Crystal, Space group, Method, Result
Ni₅(SeO₃)₄Cl₂, "P1̄, triclinic", r²SCAN+U, effective mass of holes at an angle of 27° to [11̄1] 12 m0; effective mass of holes at an angle of 24° to [111] 28 m0
La₂ScRhO₆, "P2₁/c, monoclinic", r2SCAN meta-GGA, mh* (∥ b) 3.1 m0; hole effective mass at 7° from the c axis 3.9 m0; hole effective mass at 7° from the normal to the bc plane 4.8 m0
RbMnPuO6, P312, r2SCAN meta-GGA, hole effective mass in the ab plane 3.5 m0; effective mass of holes in the c direction 26 m0
Rb₂Mg₃Cl₈, "C2/m, monoclinic", r²SCAN+rVV10, mh* (∥ b) 2.4 m0; hole effective mass at 23° from the c axis 12 m0; effective mass of holes at an angle of 16° to [101] 17 m0
Cu₂ZrTe₂Se, "C2/m, monoclinic", r2SCAN meta-GGA, mh* (∥ b) 0.15 m0; hole effective mass at 11° from the c axis 0.86 m0; hole effective mass at 11° from the normal to the bc plane 1.5 m0
K₄La₃PrS₈, "R3̄m, rhombohedral", r²SCAN+rVV10, hole effective mass in the ab plane 1.1 m0; effective mass of holes in the c direction 3.7 m0
Fe3Te2Se, Cmm2, r²SCAN+rVV10, "mh* (∥ b) 0.73 m0; a-axis hole mass mh,a 1.1 m0"
Ca₂ScGaSe₅, "Cmc2₁, orthorhombic", r2SCAN meta-GGA, "effective mass of holes in the c direction 0.74 m0; a-axis hole mass mh,a 1.1 m0; mh* (∥ b) 1.1 m0"